DFT results

compound; symmetry; method; result
tetragonal SrCaOTe; P4/nmm; DFT (r2SCAN); "modulus of rigidity (G) 21.9 GPa; tensile modulus 57.5 GPa; ν 0.31; density 4.50 g/cm3; bulk modulus under hydrostatic loading 49.8 GPa; universal anisotropy index A^U 8.4"
tetragonal Co₂MnSn; P4/mmm; DFT (r2SCAN); "modulus of rigidity (G) 89.6 GPa; tensile modulus 224 GPa; ν 0.25; density 9.11 g/cm3; bulk modulus under hydrostatic loading 151 GPa; universal anisotropy index A^U 0.71"
La4Cr4O11; Pm; r2SCAN+U; "modulus of rigidity (G) 85 GPa; tensile modulus 217 GPa"
orthorhombic Ti₃Mn₄AlH; Pmmm; DFT (r2SCAN); "modulus of rigidity (G) 38 GPa; tensile modulus 97 GPa"
tetragonal Ta₅VPt₂; P-4m2; DFT (r2SCAN); "modulus of rigidity (G) 115 GPa; tensile modulus 296 GPa; ν 0.29; density 16.7 g/cm3; bulk modulus under hydrostatic loading 234 GPa; universal anisotropy index A^U 0.53"
Sc6Ru5Ir; Immm; DFT (r2SCAN); "modulus of rigidity (G) 64.0 GPa; tensile modulus 169 GPa; ν 0.32; density 8.21 g/cm3; bulk modulus under hydrostatic loading 157 GPa; universal anisotropy index A^U 0.41"
AgGaTe2; I-42d; r2SCAN+rVV10; "modulus of rigidity (G) 17 GPa; tensile modulus 47 GPa"
hexagonal ordered Ba₀.₅Sr₀.₅Cu; P6₃mc; r2SCAN+rVV10; "modulus of rigidity (G) 9.4 GPa; tensile modulus 24.7 GPa; ν 0.32; density 4.49 g/cm3; bulk modulus under hydrostatic loading 21.8 GPa; universal anisotropy index A^U 1.7"
CaMgB4; P6/mmm; DFT (r2SCAN); "modulus of rigidity (G) 112 GPa; tensile modulus 265 GPa"
tetragonal RuPdPt₄; P4/mmm; DFT (r2SCAN); "modulus of rigidity (G) 93.6 GPa; tensile modulus 251 GPa; ν 0.34; density 18.4 g/cm3; bulk modulus under hydrostatic loading 265 GPa; universal anisotropy index A^U 0.16"
orthorhombic La₂Pt₃Zn₂; Cmcm; DFT (r2SCAN); "modulus of rigidity (G) 21.5 GPa; tensile modulus 60.3 GPa; ν 0.40; density 11.2 g/cm3; bulk modulus under hydrostatic loading 104 GPa; universal anisotropy index A^U 2.9"
orthorhombic Na₂FeO₄; Cmcm; r2SCAN+U; "modulus of rigidity (G) 20.0 GPa; tensile modulus 52.2 GPa; ν 0.31; density 2.94 g/cm3; bulk modulus under hydrostatic loading 44.0 GPa; universal anisotropy index A^U 1.5"